{"formula": "LiCaGaN2", "sg": "P21/c", "xc": "r2SCAN+U, scaled to measurement", "Mn²⁺ luminescence energy from r2SCAN+U [eV]": 1.93}